First-principles data

Q: What does HSE06+D3(BJ) give for GaSI (Pmn21)?
A: The unit cell volume is 168.1 Å³ and the number of atoms in the cell is 6.

Task: estimate the PBEsol result for Sn2GeSi6C (Cm).
Answer: unit cell volume 412.6 Å³ and number of formula units Z 2

Q: What does LDA give for body-centered cubic Ta?
A: The unit cell volume is 34.36 Å³, the number of atoms in the cell is 2 and the volume per atom is 17.18 Å³.

Q: What does vdW-DF3-opt2 give for ZnGeP2 (C222)?
A: The unit cell volume (8 atoms) is 159.4 Å³.

Task: estimate the PBEsol result for Pb4Se3Te (Cmmm).
Answer: unit cell volume 474.2 Å³, number of formula units Z 2 and volume per atom 29.64 Å³

Task: estimate the BEEF-vdW result for InAgAu (F-43m).
Answer: unit cell volume 288.7 Å³, number of formula units Z 4 and volume per atom 24.06 Å³

Q: What does PET-OMAD-S (machine-learned potential) give for rock-salt PbSe (Fm-3m)?
A: The unit cell volume is 227.5 Å³, the number of atoms in the cell is 8 and the volume per atom is 28.43 Å³.

Task: estimate the r2SCAN result for ZrHfCaBaO6 (F-43m).
Answer: unit cell volume (40 atoms) 567.9 Å³ and volume per atom 14.20 Å³

Task: estimate the r2SCAN result for Ga4NP2Sb (P3m1).
Answer: unit cell volume (8 atoms) 158.9 Å³

Task: estimate the r2SCAN result for PtRh2Nb3 (P4/mmm).
Answer: unit cell volume 94.80 Å³ and number of formula units Z 1

Q: What does r2SCAN give for GaCu2Pt5 (Pbam)?
A: The unit cell volume is 227.5 Å³, the number of atoms in the cell is 16 and the volume per atom is 14.22 Å³.

Q: What does r2SCAN give for Tl2TeO3 (P3)?
A: The unit cell volume (Z = 1) is 131.8 Å³.

Task: estimate the r2SCAN+rVV10 result for TiCuGaAs (P4/nmm).
Answer: unit cell volume (8 atoms) 119.9 Å³

Q: What does PET-OMAD-S (machine-learned potential) give for Nb2CN (P4/nmm)?
A: The unit cell volume (8 atoms) is 86.47 Å³ and the volume per atom is 10.81 Å³.

Q: What does r2SCAN give for PtCuZn (I4mm)?
A: The unit cell volume is 79.57 Å³ and the number of atoms in the cell is 6.

Task: estimate the HSE06 result for Hg5S2SeTe2 (R3m).
Answer: unit cell volume (hexagonal axes) 909.0 Å³ and number of formula units Z 3

Q: What does HSE06 give for BaBi2Al2O7 (R32)?
A: The unit cell volume (hexagonal axes) is 641.6 Å³, the number of atoms in the cell is 36 and the volume per atom is 17.82 Å³.

Q: What does r2SCAN+U give for Ni3CuNaO8 (P6_3/mmc)?
A: The unit cell volume is 310.4 Å³ and the number of formula units Z is 2.

Q: What does GFN1-xTB (tight binding) give for PtNb8 (Fmmm)?
A: The unit cell volume (36 atoms) is 661.6 Å³.

Q: What does SevenNet-l3i5 (machine-learned potential) give for GaAsS3Se (P1)?
A: The unit cell volume (6 atoms) is 159.0 Å³ and the volume per atom is 26.50 Å³.

Q: What does PET-MAD-S 1.6 (machine-learned potential) give for Al4As3Sb (Pmm2)?
A: The unit cell volume is 195.7 Å³, the number of formula units Z is 1 and the volume per atom is 24.47 Å³.

Q: What does LDA give for ZnCa2N2 (I4/mmm)?
A: The unit cell volume (Z = 2) is 151.6 Å³.

Q: What does r2SCAN give for NiLi6H8 (Fm-3m)?
A: The unit cell volume is 487.2 Å³, the number of formula units Z is 4 and the volume per atom is 8.120 Å³.

Q: What does r2SCAN give for In (Pm-3m)?
A: The unit cell volume is 28.26 Å³, the number of atoms in the cell is 1 and the volume per atom is 28.26 Å³.